Simulation summary

r2SCAN with HSE06 band edges gives a S antisite on the Cd site (S_{Cd}) in CdMg5S6 (C2/m) (defect formation energy minimized over growth conditions) (remark: further charges may be stable) a defect formation energy at the valence band maximum (q = +2) of 0.35 eV, a defect formation energy at the valence band maximum (q = +1) of 1.03 eV, a defect formation energy at the valence band maximum (q = 0) of 2.27 eV and a defect formation energy at the valence band maximum (q = -2) of 4.95 eV.
DFT-PBEsol predicts that RuTiO4 (C2/m) has a formation enthalpy of -1.95 eV atom⁻¹.
r2SCAN+rVV10 and r2SCAN gives Ca3PCl3 perovskite an electron polaron coupling constant α of 1.91, a polaron binding energy for electrons of 73 meV, an electron polaron mass of 0.78 m_0, a Fröhlich electron-phonon coupling parameter for holes of 1.93, a polaron binding energy E_p (holes) of 74 meV and a polaronic hole mass of 0.83 m_0.
r2SCAN+rVV10 predicts that Cs8At3Cl4 (C2/m) has a cesium 5p occupation number per atom of 6.0, a centroid of the occupied Cs 5p PDOS (E_F = 0) of -10.79 eV, an astatine 6p occupation number per atom of 5.7, a centroid of the occupied At 6p PDOS (E_F = 0) of -4.11 eV, a chlorine 3p occupation number per atom of 5.8 and a centroid of the occupied Cl 3p PDOS (E_F = 0) of -4.86 eV.